Simulation summary

Crystal  Symmetry  Method  Remark  Result
In$_3$Se$_4$S  Cm  r2SCAN+rVV10  the magnetic order is undecided  magnetic moment per formula unit 1.00 μB
FeLiGe$_2$O$_6$  C2/c  r2SCAN+U  -  net magnetic moment 0.00 μB/formula unit
Be$_4$NaAs$_3$  R$\bar{3}$m  PBE  -  total magnetic moment 0.00 μB per formula unit
Sc$_2$SbS  R$\bar{3}$m  PBE  -  net moment per formula unit 0.00 μB
Cu$_2$NaSiS$_2$F$_3$  P2  HSE06  -  magnetic moment 0.00 μB per formula unit
Ce$_2$O$_2$Te  P$\bar{3}$m1  PBEsol+SOC  another spin order may be lower  total magnetic moment 1.89 μB per formula unit
Sn$_2$GaLa$_2$  Pmc2$_1$  r²SCAN  -  magnetic moment per formula unit 0.00 μB
Ba$_2$NF  R$\bar{3}$m  r2SCAN+rVV10  -  total magnetic moment 0.00 μB per formula unit
MoTaAs  P4/nmm  r2SCAN+rVV10  -  total magnetic moment 0.00 μB/formula unit
V$_{17}$ScB$_{36}$  P6/mmm  r²SCAN  -  magnetic moment 0.00 μB per formula unit
AlReLu$_2$  Fm$\bar{3}$m  r²SCAN  -  net moment per formula unit 0.00 μB
HfTiTaC2N  P6_3mc, No. 186  r²SCAN  -  total magnetic moment 0.00 μB per formula unit
GdAsO4  I41/amd  HSE06  the magnetic order is undecided  total spin moment per formula unit 0.00 μB
Ni$_2$FeCo$_3$P$_4$  Pm  PBE  another spin order may be lower  total magnetic moment 0.59 μB/formula unit
Ti$_4$CaO$_6$  Cmcm  r²SCAN  -  total magnetic moment 0.00 μB per formula unit
Co$_2$Lu$_2$O$_7$  Fd$\bar{3}$m  r²SCAN  -  net magnetic moment 0.00 μB per formula unit